| Formula | Space group | System | Method | PD bandwidth [GHz] | Quantum efficiency at a wavelength of 355 nm [%] | Bandwidth-efficiency product [GHz] | Saturation photocurrent density [A/cm²] |
|---|---|---|---|---|---|---|---|
| chalcopyrite CuAlS2 | I-42d | wavelength: 355, thickness: 2000, diameter: 80, bias: 5, gap: HSE06, bands: semilocal | a photodiode's simulation (drift-diffusion, with HSE06's gap and AMSET on r²SCAN's bands) | 8.63 | 99 | 8.52 | 771.5 |